First-principles data

HSE predicts that CdCu2SiTe2Se2 (Fmm2, #42) has a calculated VBM–CBM gap of 1.2 eV.

r²SCAN+rVV10 gives NO2TaF6 (Cmmm, #65) a minimum nitrogen–oxygen bond distance d_min of 1.11 Å and a minimum tantalum–fluorine bond distance d_min of 1.90 Å.

GGA-PBEsol gives Cs2MoCl4IBr (I4mm) a density of states N(E) averaged over approximately E_F ± 0.2 eV of 0.682 states/eV per atom, a spin polarization P close to the Fermi level of 100 % and a highest spin magnetic moment among all atomic sites of 1.624 μ_B.

HSE06 + spin-orbit coupling predicts that electron transport in Ru4ThP12 (Im-3, #204) has a thermopower at 300 K for a doping level of 1e+18 cm⁻³ of -686 μV/K, a thermopower at 300 K for a doping level of 1e+19 cm⁻³ of -491 μV/K, a thermopower at 300 K for a doping level of 1e+20 cm⁻³ of -299 μV/K and a thermopower at 300 K for a doping level of 1e+21 cm⁻³ of -131 μV/K.

r²SCAN predicts that the (11-20) surface plane of LaSi10 (P63/mmc, #194) (terminated by 2 Si over Si) has a WF of 4.4 eV.

r²SCAN gives Sn8IrLa2 (P4/mmm, #123) an ε′(633 nm) of -11 and an imaginary part of the dielectric function at 633 nm of 26.

r²SCAN predicts that La2O4 (C2/m, #12) has a most intense Raman peak of 870 cm⁻¹, a percent area of the most intense Raman band of 33, an absolute Raman scattering efficiency of the strongest line of 300 ×10⁻⁹ per cm per sr, a Raman efficiency (total) of 890 ×10⁻⁹ per cm per sr and a directionally averaged high-frequency permittivity of 4.09.

r²SCAN gives Au3V2 (P4/nmm, #129) a shear modulus of 48.5 GPa, a Young's modulus of 130 GPa, a negative ratio of transverse to axial strain of 0.34, a mass density of 14 g/cc, a K of 138 GPa and a universal anisotropy index (5G_V/G_R + K_V/K_R − 6) of 4.9.

GGA-PBEsol predicts that AuCsF5 (C2/m, #12) has a K_0 of 18 GPa.

r²SCAN+rVV10 with HSE06 band edges predicts that a SrCuAs(10-10) (P63/mmc)/sodium chloride (100) (Fm-3m) stack has a valence band offset E_v(film) − E_v(substrate) of 4.81 eV and a conduction band offset E_c(film) − E_c(substrate) of -1.35 eV.

r²SCAN gives Sn3Bi6SbAs2 (C2/m) an average volume per atom of 30 Å3/atom.

r²SCAN shifted to the HSE06 gap gives CdMg2Rb3F9 (P-3m1, #164) a zero-frequency electronic refractive index of 1.47, an ion-clamped dielectric constant of 2.16, a refractive index at a wavelength of 589 nm of 1.48, an optical anisotropy Δn in the long-wavelength limit of 0.001, a Δn(589 nm) of 0.001 and a V_d of 100.

HSE predicts that Re3Ge (I4/mmm) has a density of states N(E) averaged over approximately E_F ± 0.2 eV of 0.885 states/eV per atom and an avg. Fermi velocity v_F of 4.841 10⁵ m/s.

r²SCAN predicts that Sr2RhPd3In4 (P-4m2) has a calculated VBM–CBM gap of 0.0 eV.

r²SCAN+rVV10 and r²SCAN predicts that AgLaSeS (R-3m, #166) has a frequency of the strongest IR mode of 246 cm⁻¹, an integrated IR intensity (strongest peak) of 723 km/mol, a total integrated IR intensity of 1436 km/mol and a maximum polar LO phonon wavenumber of 298 cm⁻¹.

r²SCAN gives AuNiLaGe2 (P4/nmm, #129) an imaginary dielectric function ε_2 (interband only) at 0.5 eV of 40, an imaginary dielectric function ε_2 (interband only) at 0.75 eV of 27, an imaginary dielectric function ε_2 (interband only) at 1 eV of 24, an imaginary dielectric function ε_2 (interband only) at 1.25 eV of 21, an imaginary dielectric function ε_2 (interband only) at 1.5 eV of 18 and an imaginary dielectric function ε_2 (interband only) at 2 eV of 15.

r²SCAN predicts that Al2BeO4 (Pnma, #62) has an energy separation between the two highest valence bands of 0.10 eV.

r²SCAN+rVV10 gives ULa2Rb2S6 (C2/m, #12) a number of electrons in occupied 5f states per U atom of 2.9, a U 5f-band center vs. VBM (occupied states) of -0.70 eV, a number of electrons in occupied 3p states per S atom of 4.8 and a S 3p-band center vs. VBM (occupied states) of -2.47 eV.

r²SCAN with HSE06 band edges predicts that Sr_Ca in CaSrNF (R3m, #160) (optimal growth conditions for forming the defect) has a defect formation energy at mid-gap of -0.02 eV.

SG4 predicts that Hg2SnPbSe4 (R3m, #160) (remark: doubtful: it includes the strain energy of another functional's geometry) has a heat of formation of -0.3 eV atom⁻¹.

r²SCAN predicts that the (101) surface plane of ScCu2O4 (I41/a, #88) (terminated by O over ScO and, on the other side, terminated by O over O and 3 Cu) has a mean surface energy γ of 1.46 J m-2, an E − E_VBM of occupied surface states of 0.16 eV and a mean tensile surface stress averaged over in-plane directions of 1.4 N/m.

GGA-PBEsol predicts that SiGe (P-6m2, #187) (under biaxial strain of +0.75% in the (10-10) plane) (remark: doubtful: the gap is so narrow that the bands may be inverted) has a directionally averaged hole effective mass (harmonic mean) of 0.167 mₑ.

r²SCAN gives a-W-Y (31 at.% Y, balance W) (remark: a learned potential made the glass) a phonon heat capacity C_v(100 K) in the harmonic approximation of 0.122 kJ/(kg K), a phonon heat capacity C_v(150 K) in the harmonic approximation of 0.141 kJ/(kg K), a phonon heat capacity C_v(200 K) in the harmonic approximation of 0.150 kJ/(kg K), a phonon heat capacity C_v(250 K) in the harmonic approximation of 0.154 kJ/(kg K), a phonon heat capacity C_v(300 K) in the harmonic approximation of 0.156 kJ/(kg K) and a phonon heat capacity C_v(400 K) in the harmonic approximation of 0.158 kJ/(kg K).

OFR2 gives PdMoTa2 (Fm-3m, #225) a heat of formation of -0.1 eV atom⁻¹.

r²SCAN predicts that GaAg6Mg (P-1, #2) has a heat of formation of 0.0 eV atom⁻¹.

r²SCAN+rVV10 predicts that MnGa(110) (P4/mmm) on a lanthanum oxyfluoride (101) (P4/nmm) substrate (remark: this method failed a lab check: work of separation) has a work of separation of 1.10 J m-2.

r²SCAN gives Ba3B2Ti3O12 (P-62m, #189) a lowest Γ-point phonon frequency excluding acoustic modes (imaginary reported as negative) of -154.9 cm⁻¹, a one-third of the trace of the high-frequency dielectric tensor of 4.589, a polarization-averaged long-wavelength refractive index of 2.142 and a double refraction (n_e − n_o) of 0.177.

GGA-PBEsol gives YCaNaF6 (P3, #143) a heat of formation of -3.8 eV atom⁻¹.

r²SCAN+rVV10 predicts that Ca3NF3 (Pm-3m) has a heat of formation of -3.1 eV atom⁻¹.

r²SCAN+rVV10 with HSE06 band edges predicts that N_Te in Cd4MgTe5 (I-4m2, #119) (4f site at (0, 0.5, 0.05), at the chemical potential limit giving the lowest defect formation energy) has a defect formation energy at mid-gap of 2.13 eV.

r²SCAN+rVV10 predicts that CdGdRbS3 (Cmcm, #63) has an energy above the convex hull of 40 meV per atom, an E_coh of 4.26 eV atom⁻¹ and a mass density of 4.62 g/cc.

r²SCAN gives AlB4P5 (R3m, #160) a lowest Γ-point phonon frequency excluding acoustic modes (imaginary reported as negative) of 103.8 cm⁻¹.